Crystal; Symmetry; Method; Remark; E_form [eV atom⁻¹]
NaHf2(AsO4)3; R-3c; r²SCAN; -; -2.29
413 MAX phase AlTi4N3; -; r2SCAN+rVV10; doubtful: it includes the strain energy of another functional's geometry; -1.71